First-principles data

## ScOs2 (P63/mmc)
MACE-MPA-0 (a learned potential that was trained on PBE), at its own relaxed structure and not DFT's results
unit-cell volume: 201.5 Å³
number of atoms in the cell: 12
volume per atom: 16.79 Å³

## hexagonal lanthanum oxide
SCAN results
unit-cell volume (5 atoms): 82.05 Å³

## tantalum tetratelluride (P4/mcc)
PET-OMAD-S (machine-learned potential) results
unit-cell volume: 288.5 Å³
number of formula units Z: 2

## Zr3Nb2WN6 (P3m1)
AM05 results
unit-cell volume: 131.1 Å³
number of formula units Z: 1
volume per atom: 10.93 Å³